Simulation summary

When SrPbZrTiO6 [I-4] is calculated with SevenNet-l3i5 (machine-learned potential), the volume of the conventional unit cell (20 atoms) is 268.2 Å³. When HfTi₂Pt₄Sb₄ [Fmm2] is calculated with HSE, the unit cell volume is 949.4 Å³ and the number of atoms in the cell is 44. We ran r²SCAN on Cu2Si2As3P [Pmn21] and found that its cell volume V (16 atoms) is 311.7 Å³ and its volume per atom is 19.48 Å³. When Nb₄CoSi [P4/mcc] is calculated with r²SCAN, the unit cell volume (Z = 2) is 191.2 Å³. We ran r²SCAN on PtIn₂ [Fm3̄m] and found that its cell volume V is 263.5 Å³ and its number of formula units Z is 4. When TaNbO₄ [P2₁] is calculated with HSE, the unit cell volume is 139.7 Å³ and the number of formula units Z is 2. We ran r²SCAN on La₃GaCrS₇ [P6₃] and found that its unit cell volume (24 atoms) is 550.1 Å³. When B19 nitinol [Pmma] is calculated with TPSS (remark: doubtful: it relaxed to a cell whose proportions differ from the given one's by over 8%), the volume of the unit cell (Z = 2) is 52.50 Å³. We ran r²SCAN on Sc₂Si₉B₃₆C [Cm] and found that its volume of the conventional unit cell (Z = 2) is 955.2 Å³ and its volume per atom is 9.950 Å³. We ran r²SCAN on Nb₂W₃Mo₄ [P3̄m1] and found that its volume of the unit cell is 145.5 Å³ and its number of formula units Z is 1. We ran r2SCAN+rVV10 on Cs₁₀Mg₇Zn₃As₁₀ [C222] and found that its unit-cell volume (60 atoms) is 1759 Å³ and its volume per atom is 29.31 Å³. We ran SevenNet-l3i5 (machine-learned potential) on Sr₂HfRuO₆ [I4/m] and found that its conventional cell volume (20 atoms) is 264.4 Å³. We ran r²SCAN on Ba₂AcTaO₆ [I4/m] and found that its volume of the unit cell is 335.2 Å³, its number of atoms in the cell is 20 and its volume per atom is 16.76 Å³. When K₂S₂O₅ [P2₁/m] is calculated with HSE, the conventional cell volume (18 atoms) is 328.4 Å³. When Ca4Au4AsP3 [Fmm2] is calculated with AM05, the unit cell volume (48 atoms) is 1008 Å³ and the volume per atom is 20.99 Å³. When Nb₄P₂O [P6̄m2] is calculated with optB88-vdW, the unit cell volume is 112.3 Å³, the number of atoms in the cell is 7 and the volume per atom is 16.04 Å³. When Ge₂Sn₂SSe₃ [Pmm2] is calculated with MACE-MPA-0 (machine-learned potential), the unit cell volume is 199.6 Å³ and the number of atoms in the cell is 8. When FeSi-type PtAl is calculated with vdW-DF-cx, the volume of the unit cell (8 atoms) is 116.2 Å³. We ran r²SCAN on CsZnAlSe₃ [P222₁] and found that its unit cell volume is 329.8 Å³ and its number of atoms in the cell is 12. When Gd2Sc2Ge2O [I4/mmm] is calculated with r²SCAN, the conventional cell volume (14 atoms) is 282.0 Å³. When lanthanum fluoride selenide (LaSeF) [P6₃/mmc] is calculated with r²SCAN, the conventional cell volume is 127.4 Å³ and the number of atoms in the cell is 6. We ran r²SCAN on scheelite lithium lutetium fluoride and found that its cell volume V is 274.3 Å³ and its number of atoms in the cell is 24. When spinel zinc chromite is calculated with PBE0, the unit cell volume (Z = 8) is 575.7 Å³. When Al₃VO₆ [P1̄] is calculated with r2SCAN+U, the unit cell volume (Z = 2) is 178.4 Å³. We ran r2SCAN+rVV10 on SnZrTiSe₆ [Cm] and found that its unit cell volume is 451.3 Å³, its number of atoms in the cell is 18 and its volume per atom is 25.07 Å³. When TaNbNi₂Al₄ [Cm] is calculated with GGA-PBEsol, the conventional cell volume (16 atoms) is 230.6 Å³. We ran GGA-PBEsol on NbWSi₄ [C2/m] and found that its volume of the conventional unit cell (12 atoms) is 166.7 Å³ and its volume per atom is 13.89 Å³. We ran MACE-MPA-0 (machine-learned potential) on Ir₃Pt₄Cu [P4/mmm] and found that its unit cell volume (8 atoms) is 117.6 Å³. We ran GGA-PBE on ScZrBi [I4/mmm] and found that its volume of the conventional unit cell (Z = 4) is 293.0 Å³. We ran PBEsol+D3(BJ) on rock-salt germanium carbide and found that its unit cell volume is 81.15 Å³ and its number of formula units Z is 4. We ran GGA-PBEsol on Er₂CuAu [Fm3̄m] and found that its conventional cell volume is 336.7 Å³ and its number of formula units Z is 4. We ran GGA-PBEsol on MoNi [R3̄m] and found that its unit cell volume (hexagonal axes) is 78.18 Å³ and its number of formula units Z is 3.